Within r2SCAN+rVV10, monoclinic (PH4)(HI2) [Cm] is found to have a m*h (21° off [101]) of 0.77 m_0, a m*h,b of 5.2 m_0 and a m*h (26° off [10−1]) of 20 m_0.
Within r2SCAN+rVV10, tetragonal Cs2SrCaAs2 [P-4m2] is found to have an effective mass of holes in the a–b plane of 3.2 m_0 and a hole effective mass along the c axis of 0.67 m_0.
Within r2SCAN+rVV10, trigonal MnAt2 [P-3m1] is found to have an effective mass of holes in the a–b plane of 0.92 m_0 and a hole effective mass along the c axis of 1.4 m_0.
CuCrTaO6 [P42nm] was studied in r2SCAN+U, where its effective mass of holes in the a–b plane equals 1.9 m_0 and its hole effective mass along the c axis equals 6.2 m_0.
tetragonal CaCd4F10 [I4/mmm] was studied in r2SCAN, where its effective mass of holes in the a–b plane equals 2.5 m_0 and its hole effective mass along the c axis equals 15 m_0.
Within r2SCAN+U+rVV10, monoclinic Mn2PtBr8 [C2/m] is found to have a mh* along [101] of 2.8 m_0, a hole eff. mass (26° from c) of 4.5 m_0 and a m*h,b of 6.3 m_0.
orthorhombic K3InP2 [Ibam] was studied in r2SCAN+rVV10, where its hole effective mass along the c axis equals 2.0 m_0, its hole mass along the a-axis equals 2.2 m_0 and its m*h,b equals 8.9 m_0.
Within r2SCAN, monoclinic SrGeV2O8 [C2/c] is found to have a m*h,b of 1.7 m_0, a hole eff. mass (9° from c) of 12 m_0 and a mh* (9° from a*) of 27 m_0.